First-principles data

We ran r²SCAN+rVV10 shifted to the HSE06 gap on triclinic C₁₃H₁₈ClNO₂ in #2 and found that its onset of direct absorption at 1 per μm is 3.93 eV, its calculated onset above band gap is 0.10 eV, its onset of direct absorption at 10 per μm is 3.95 eV, its direct absorption at 589 nm is 0.00 per μm and its efficiency of an ideal solar cell 0.5 μm thick by direct absorption is 0.1 %.
We ran r²SCAN shifted to the HSE06 gap on KNaTlF5 in C2/c and found that its onset of direct absorption at 1 per μm is 5.81 eV, its calculated onset above band gap is 0.65 eV, its onset of direct absorption at 10 per μm is 6.22 eV, its direct absorption at 589 nm is 0.00 per μm and its efficiency of an ideal solar cell 0.5 μm thick by direct absorption is 0.0 %.
When monoclinic C₈H₁₀K₂O₁₀ in #14 is calculated with r²SCAN+rVV10 shifted to the HSE06 gap, the onset of direct absorption at 1 per μm is 6.36 eV, the calculated onset above band gap is 0.09 eV, the onset of direct absorption at 10 per μm is 7.01 eV, the direct absorption at 589 nm is 0.00 per μm and the efficiency of an ideal solar cell 0.5 μm thick by direct absorption is 0.0 %.
We ran r²SCAN+rVV10 shifted to the HSE06 gap on orthorhombic ordered Mg₀.₅Zn₀.₅Se in #33 and found that its onset of direct absorption at 1 per μm is 3.16 eV, its calculated onset above band gap is 0.03 eV, its onset of direct absorption at 10 per μm is 4.34 eV, its direct absorption at 589 nm is 0.00 per μm and its efficiency of an ideal solar cell 0.5 μm thick by direct absorption is 3.0 %.
When monoclinic SrTiV₂O₈ in #12 is calculated with r²SCAN shifted to the HSE06 gap, the onset of direct absorption at 1 per μm is 4.04 eV, the calculated onset above band gap is 0.22 eV, the onset of direct absorption at 10 per μm is 4.55 eV, the direct absorption at 589 nm is 0.00 per μm and the efficiency of an ideal solar cell 0.5 μm thick by direct absorption is 0.0 %.
We ran r²SCAN+rVV10 shifted to the HSE06 gap on monoclinic Cs₂SnSe₂S in #12 and found that its onset of direct absorption at 1 per μm is 3.20 eV, its calculated onset above band gap is 0.20 eV, its onset of direct absorption at 10 per μm is 3.54 eV, its direct absorption at 589 nm is 0.00 per μm and its efficiency of an ideal solar cell 0.5 μm thick by direct absorption is 2.7 %.
When orthorhombic ZnSiO₃ in #72 is calculated with r²SCAN shifted to the HSE06 gap, the onset of direct absorption at 1 per μm is 5.94 eV, the calculated onset above band gap is 0.23 eV, the onset of direct absorption at 10 per μm is 7.04 eV, the direct absorption at 589 nm is 0.00 per μm and the efficiency of an ideal solar cell 0.5 μm thick by direct absorption is 0.0 %.
We ran r²SCAN+rVV10 shifted to the HSE06 gap on C4H15N5O5S in P-1 and found that its onset of direct absorption at 1 per μm is 5.83 eV, its calculated onset above band gap is 0.04 eV, its onset of direct absorption at 10 per μm is 5.92 eV, its direct absorption at 589 nm is 0.00 per μm and its efficiency of an ideal solar cell 0.5 μm thick by direct absorption is 0.0 %.
We ran r²SCAN shifted to the HSE06 gap on orthorhombic NaAgZnCl₄ in #74 and found that its onset of direct absorption at 1 per μm is 4.61 eV, its calculated onset above band gap is 0.76 eV, its onset of direct absorption at 10 per μm is 5.29 eV, its direct absorption at 589 nm is 0.00 per μm and its efficiency of an ideal solar cell 0.5 μm thick by direct absorption is 0.0 %.
When monoclinic CH₇N₃O₄S in #14 is calculated with r²SCAN+rVV10 shifted to the HSE06 gap, the onset of direct absorption at 1 per μm is 7.24 eV, the calculated onset above band gap is 0.00 eV, the onset of direct absorption at 10 per μm is 7.25 eV, the direct absorption at 589 nm is 0.00 per μm and the efficiency of an ideal solar cell 0.5 μm thick by direct absorption is 0.0 %.
We ran r²SCAN shifted to the HSE06 gap on Rb3Dy2HoO6 in C2/m (remark: 4f levels left out) and found that its onset of direct absorption at 1 per μm is 5.25 eV, its calculated onset above band gap is 0.17 eV, its onset of direct absorption at 10 per μm is 5.56 eV, its direct absorption at 589 nm is 0.00 per μm and its efficiency of an ideal solar cell 0.5 μm thick by direct absorption is 0.0 %.
When triclinic C₁₂H₃₃F₁₂N₆NaO₁₂Si₂ in #2 is calculated with r²SCAN+rVV10 shifted to the HSE06 gap, the onset of direct absorption at 1 per μm is 7.15 eV, the calculated onset above band gap is 0.91 eV, the onset of direct absorption at 10 per μm is 7.79 eV, the direct absorption at 589 nm is 0.00 per μm and the efficiency of an ideal solar cell 0.5 μm thick by direct absorption is 0.0 %.
When monoclinic CuCm₄O₇ in #12 is calculated with r²SCAN shifted to the HSE06 gap, the onset of direct absorption at 1 per μm is 3.23 eV, the calculated onset above band gap is 0.02 eV, the onset of direct absorption at 10 per μm is 3.23 eV, the direct absorption at 589 nm is 0.00 per μm and the efficiency of an ideal solar cell 0.5 μm thick by direct absorption is 2.6 %.
We ran r²SCAN shifted to the HSE06 gap on tetragonal Ba₂Fe₂OSe₂F₂ in #139 and found that its onset of direct absorption at 1 per μm is 3.32 eV, its calculated onset above band gap is 0.23 eV, its onset of direct absorption at 10 per μm is 3.38 eV, its direct absorption at 589 nm is 0.00 per μm and its efficiency of an ideal solar cell 0.5 μm thick by direct absorption is 1.8 %.
We ran r²SCAN+rVV10 shifted to the HSE06 gap on monoclinic C₁₆H₁₂Cl₄N₂ in #14 and found that its onset of direct absorption at 1 per μm is 3.11 eV, its calculated onset above band gap is 0.12 eV, its onset of direct absorption at 10 per μm is 3.11 eV, its direct absorption at 589 nm is 0.00 per μm and its efficiency of an ideal solar cell 0.5 μm thick by direct absorption is 3.0 %.
When rhombohedral CrSCl in #160 is calculated with r²SCAN+rVV10 shifted to the HSE06 gap, the onset of direct absorption at 1 per μm is 3.27 eV, the calculated onset above band gap is 0.47 eV, the onset of direct absorption at 10 per μm is 3.45 eV, the direct absorption at 589 nm is 0.00 per μm and the efficiency of an ideal solar cell 0.5 μm thick by direct absorption is 2.0 %.
We ran r²SCAN+U+rVV10 shifted to the HSE06 gap on RbTlFe2Br8 in P-1 and found that its onset of direct absorption at 1 per μm is 3.07 eV, its calculated onset above band gap is 0.11 eV, its onset of direct absorption at 10 per μm is 3.21 eV, its direct absorption at 589 nm is 0.00 per μm and its efficiency of an ideal solar cell 0.5 μm thick by direct absorption is 3.8 %.
We ran r²SCAN+rVV10 shifted to the HSE06 gap on monoclinic C₂H₅NaO₆P₂Zn in #14 and found that its onset of direct absorption at 1 per μm is 6.94 eV, its calculated onset above band gap is 0.36 eV, its onset of direct absorption at 10 per μm is 7.61 eV, its direct absorption at 589 nm is 0.00 per μm and its efficiency of an ideal solar cell 0.5 μm thick by direct absorption is 0.0 %.
When Na3PO4 in Pmn21 is calculated with r²SCAN shifted to the HSE06 gap, the onset of direct absorption at 1 per μm is 6.90 eV, the calculated onset above band gap is 1.13 eV, the onset of direct absorption at 10 per μm is 7.40 eV, the direct absorption at 589 nm is 0.00 per μm and the efficiency of an ideal solar cell 0.5 μm thick by direct absorption is 0.0 %.
We ran r²SCAN shifted to the HSE06 gap on double perovskite Sr₂CdWO₆ in #14 and found that its onset of direct absorption at 1 per μm is 4.81 eV, its calculated onset above band gap is 0.12 eV, its onset of direct absorption at 10 per μm is 4.94 eV, its direct absorption at 589 nm is 0.00 per μm and its efficiency of an ideal solar cell 0.5 μm thick by direct absorption is 0.0 %.
We ran r²SCAN+U shifted to the HSE06 gap on trigonal LiInUCl₆ in #163 and found that its onset of direct absorption at 1 per μm is 2.89 eV, its calculated onset above band gap is 0.18 eV, its onset of direct absorption at 10 per μm is 5.28 eV, its direct absorption at 589 nm is 0.00 per μm and its efficiency of an ideal solar cell 0.5 μm thick by direct absorption is 5.0 %.
We ran r²SCAN shifted to the HSE06 gap on orthorhombic Na₃PaS₄ in #65 and found that its onset of direct absorption at 1 per μm is 3.03 eV, its calculated onset above band gap is 0.24 eV, its onset of direct absorption at 10 per μm is 3.16 eV, its direct absorption at 589 nm is 0.00 per μm and its efficiency of an ideal solar cell 0.5 μm thick by direct absorption is 4.4 %.
We ran r²SCAN shifted to the HSE06 gap on orthorhombic CuCd(AsO₄)(OH) in #62 and found that its onset of direct absorption at 1 per μm is 3.53 eV, its calculated onset above band gap is 0.11 eV, its onset of direct absorption at 10 per μm is 3.70 eV, its direct absorption at 589 nm is 0.00 per μm and its efficiency of an ideal solar cell 0.5 μm thick by direct absorption is 1.2 %.
We ran r²SCAN shifted to the HSE06 gap on triclinic Zr₂ON₂ in #1 and found that its onset of direct absorption at 1 per μm is 3.25 eV, its calculated onset above band gap is 0.49 eV, its onset of direct absorption at 10 per μm is 3.88 eV, its direct absorption at 589 nm is 0.00 per μm and its efficiency of an ideal solar cell 0.5 μm thick by direct absorption is 2.8 %.
When tetragonal Li₂RaSiS₄ in #121 is calculated with r²SCAN shifted to the HSE06 gap, the onset of direct absorption at 1 per μm is 4.93 eV, the calculated onset above band gap is 1.10 eV, the onset of direct absorption at 10 per μm is 5.07 eV, the direct absorption at 589 nm is 0.00 per μm and the efficiency of an ideal solar cell 0.5 μm thick by direct absorption is 0.0 %.
We ran r²SCAN+U shifted to the HSE06 gap on orthorhombic KSrTiF₆ in #74 and found that its onset of direct absorption at 1 per μm is 5.37 eV, its calculated onset above band gap is 2.11 eV, its onset of direct absorption at 10 per μm is 7.89 eV, its direct absorption at 589 nm is 0.00 per μm and its efficiency of an ideal solar cell 0.5 μm thick by direct absorption is 0.2 %.
When rhombohedral Ra₂CuO₂Br in #166 is calculated with r²SCAN+rVV10 shifted to the HSE06 gap, the onset of direct absorption at 1 per μm is 3.87 eV, the calculated onset above band gap is 0.36 eV, the onset of direct absorption at 10 per μm is 4.65 eV, the direct absorption at 589 nm is 0.00 per μm and the efficiency of an ideal solar cell 0.5 μm thick by direct absorption is 0.2 %.
When rhombohedral SrMnF₆ in #148 is calculated with r²SCAN+U shifted to the HSE06 gap, the onset of direct absorption at 1 per μm is 5.71 eV, the calculated onset above band gap is 0.13 eV, the onset of direct absorption at 10 per μm is 6.43 eV, the direct absorption at 589 nm is 0.00 per μm and the efficiency of an ideal solar cell 0.5 μm thick by direct absorption is 0.0 %.
When hexagonal LiTlSeO₄ in #173 is calculated with r²SCAN shifted to the HSE06 gap, the onset of direct absorption at 1 per μm is 5.49 eV, the calculated onset above band gap is 0.10 eV, the onset of direct absorption at 10 per μm is 5.57 eV, the direct absorption at 589 nm is 0.00 per μm and the efficiency of an ideal solar cell 0.5 μm thick by direct absorption is 0.0 %.
We ran r²SCAN shifted to the HSE06 gap + spin-orbit coupling on monoclinic Ra₂LaPaO₆ in #12 and found that its onset of direct absorption at 1 per μm is 5.68 eV, its calculated onset above band gap is 0.87 eV, its onset of direct absorption at 10 per μm is 6.40 eV, its direct absorption at 589 nm is 0.00 per μm and its efficiency of an ideal solar cell 0.5 μm thick by direct absorption is 0.0 %.
When monoclinic ZrSn₂F₈ in #12 is calculated with r²SCAN+rVV10 shifted to the HSE06 gap, the onset of direct absorption at 1 per μm is 5.25 eV, the calculated onset above band gap is 0.37 eV, the onset of direct absorption at 10 per μm is 5.30 eV, the direct absorption at 589 nm is 0.00 per μm and the efficiency of an ideal solar cell 0.5 μm thick by direct absorption is 0.0 %.
We ran r²SCAN shifted to the HSE06 gap on Sr2ScSbO6 in C2/m and found that its onset of direct absorption at 1 per μm is 6.44 eV, its calculated onset above band gap is 0.83 eV, its onset of direct absorption at 10 per μm is 6.68 eV, its direct absorption at 589 nm is 0.00 per μm and its efficiency of an ideal solar cell 0.5 μm thick by direct absorption is 0.0 %.